Calculated properties

Nb4Ru in R-3m
functional: PET-OMat-S (machine-learned potential)
volume of the conventional unit cell (hexagonal axes, 15 atoms): 259.5 Å³

monoclinic TiSnO4 in Pc
functional: r²SCAN+rVV10
volume of the conventional unit cell (12 atoms): 134.6 Å³

trigonal Hf3SnSe8 in P-3m1
functional: PBE+D3(BJ)
volume of the conventional unit cell (12 atoms): 298.1 Å³

Cs2MgCl4 in I4/mmm
functional: DFT (PBEsol)
volume of the conventional unit cell: 426.2 Å³
number of formula units Z: 2

Y2ScNb in Pmm2
functional: DFT-LDA
volume of the conventional unit cell (Z = 1): 94.83 Å³

cubic perovskite RbCaF3
functional: vdW-DF2
volume of the conventional unit cell: 92.65 Å³
number of formula units Z: 1
volume per atom: 18.53 Å³

orthorhombic Zr4AlIn in Amm2
functional: N12
volume of the conventional unit cell: 253.5 Å³
number of formula units Z: 2

tetragonal BaCr2As2 in I4/mmm
functional: optB88-vdW
volume of the conventional unit cell: 217.9 Å³
number of atoms in the cell: 10

tetragonal AlBAs2 in P-4m2
functional: DFT (PBEsol)
volume of the conventional unit cell (4 atoms): 72.13 Å³

rhombohedral Sr4Te3 in R-3m
functional: HSE12
volume of the conventional unit cell (hexagonal axes, Z = 3): 865.0 Å³
volume per atom: 41.19 Å³

tetragonal SmCo4Ni5Ge4 in I4/mcm
functional: DFT (PBE)
volume of the conventional unit cell (56 atoms): 740.9 Å³

trigonal CS2O3F2 in P3_121
functional: r²SCAN+rVV10
volume of the conventional unit cell: 319.9 Å³
number of formula units Z: 3